DFT results

compound & space group & functional & result \\
\hline
bcc Pd & - & MACE-MPA-0 (machine-learned potential) & cell volume (2 atoms) 31.61 Å³; volume per atom 15.80 Å³ \\
rhombohedral F$_{6}$SrV & R$\bar{3}$m & HSE06 & cell volume (hexagonal axes) 310.9 Å³; number of formula units Z 3 \\
orthorhombic NiO$_{4}$S & Cmcm & BLYP & cell volume (24 atoms) 277.7 Å³; volume per atom 11.57 Å³ \\
cubic Ag$_{4}$OS & P$\bar{4}$3m & PBE & cell volume 134.0 Å³; number of formula units Z 1; volume per atom 22.33 Å³ \\
orthorhombic AgCuIn$_{4}$Sn$_{4}$ & Amm2 & PBEsol & cell volume 465.9 Å³; number of atoms in the cell 20 \\
monoclinic O$_{6}$SnTa$_{2}$ & C2/c & r2SCAN+rVV10 & cell volume 460.8 Å³; number of formula units Z 4 \\
Hf3TiCr2Si4 & Amm2 & PET-MAD-S 1.6 (machine-learned potential) & cell volume 309.8 Å³; number of formula units Z 2 \\
CsSbSe2 & P21/c & r2SCAN & cell volume 590.6 Å³; number of formula units Z 4 \\
CsLiMnP2 & I-4m2 & PBE & cell volume (Z = 2) 239.1 Å³ \\
trigonal BCGe$_{2}$Nb$_{4}$ & P312 & PBEsol & cell volume (Z = 3) 342.7 Å³; volume per atom 14.28 Å³ \\
monoclinic CoLu$_{2}$O$_{6}$Ru & P2$_{1}$/m & r2SCAN+U & cell volume (Z = 2) 223.4 Å³ \\
trigonal Al$_{2}$LaO$_{6}$Sc & P$\bar{3}$m1 & PBEsol & cell volume 117.8 Å³; number of atoms in the cell 10 \\
orthorhombic InMg$_{2}$Ru & Immm & r2SCAN & cell volume (Z = 2) 142.4 Å³ \\
orthorhombic AlBN$_{2}$ & Pmn2$_{1}$ & PET-OMat-S (machine-learned potential) & cell volume 65.13 Å³; number of atoms in the cell 8; volume per atom 8.141 Å³ \\
Ti5SbP2 & I4/mcm & r2SCAN & cell volume (Z = 4) 505.3 Å³ \\
orthorhombic Sc$_{3}$Te & Cmcm & LDA & cell volume (16 atoms) 351.0 Å³ \\
CuAu-ordered AlCuSe$_{2}$ & - & r2SCAN & cell volume 86.28 Å³; number of atoms in the cell 4 \\
rhombohedral Hg$_{2}$Ni$_{3}$S$_{2}$ & R$\bar{3}$m & r2SCAN & cell volume (hexagonal axes, 21 atoms) 348.4 Å³; volume per atom 16.59 Å³ \\
monoclinic In$_{2}$S & C2/m & HSEsol & cell volume 298.1 Å³; number of atoms in the cell 12 \\
ZrSe2 & R-3m & optB88-vdW & cell volume (hexagonal axes) 238.8 Å³; number of formula units Z 3 \\
monoclinic Pd$_{5}$Ta & P2/m & vdW-DF-cx & cell volume (6 atoms) 89.80 Å³ \\
orthorhombic SSeSn$_{2}$ & Pmm2 & PBEsol & cell volume 101.0 Å³; number of formula units Z 1 \\
orthorhombic IrMo$_{5}$NbPt & Pmm2 & vdW-DF-cx & cell volume 124.5 Å³; number of atoms in the cell 8; volume per atom 15.56 Å³ \\
NbMo & Cmmm & PET-OMat-S (machine-learned potential) & cell volume 67.69 Å³; number of atoms in the cell 4 \\
gray As & R$\bar{3}$m & OFR2 & cell volume (hexagonal axes, 6 atoms) 127.1 Å³ \\
tetragonal CdLiO$_{4}$P & I$\bar{4}$ & PBEsol & cell volume 184.9 Å³; number of formula units Z 2; volume per atom 13.21 Å³ \\
hexagonal MoSe$_{4}$V & P$\bar{6}$m2 & r2SCAN+rVV10 & cell volume (6 atoms) 123.7 Å³; volume per atom 20.61 Å³ \\
orthorhombic B$_{4}$CaCo & Cmmm & LDA & cell volume (Z = 4) 213.1 Å³ \\
Rh3DyB2 & P6/mmm, no. 191 & r2SCAN & cell volume 78.30 Å³; number of formula units Z 1; volume per atom 13.05 Å³ \\
orthorhombic SbTi$_{6}$Tl & Amm2 & r2SCAN & cell volume 289.3 Å³; number of atoms in the cell 16 \\
orthorhombic Se$_{5}$Sn$_{5}$TeZn & Pmm2 & LDA & cell volume (Z = 1) 309.4 Å³ \\
Tl2PbSnI6 & P4/mmm & PET-MAD-S 1.6 (machine-learned potential) & cell volume 479.3 Å³; number of atoms in the cell 10 \\